DFT results

formula	symmetry	theory	energy above hull [meV/atom]	cohesive energy [eV/atom]	states at Fermi level [per eV per atom]	unenhanced Sommerfeld coefficient [mJ/(mol K²)]	density [g/cm³]
La2MgGa3	Fmmm	r²SCAN	90	3.61	0.63	8.88	5.68